Simulation summary

the V-Ni compound VNi5 (space group C2/m) was studied in SevenNet-0 (machine-learned potential), where its cell volume (Z = 2) equals 131.2 Å³.